DFT results

Compound, Space group, Method, Heat capacity at constant pressure at 300 K (r2SCAN) [J/(mol K)]
orthorhombic CaB2C14, "Cmm2, #35", "r²SCAN, quasi-harmonic to first order, at constant pressure, with the electrons' part, if any", 167
In7Te10, R32, "r²SCAN+rVV10, quasi-harmonic to first order, at constant pressure, with the electrons' part, if any", 415
tetragonal SnBeCu2S4, "I-42m, #121", "r²SCAN, quasi-harmonic to first order, at constant pressure, with the electrons' part, if any", 176.8
monoclinic VNaCs2O4, "P2_1/m, #11", "r²SCAN+rVV10, quasi-harmonic to first order, at constant pressure, with the electrons' part, if any", 168.0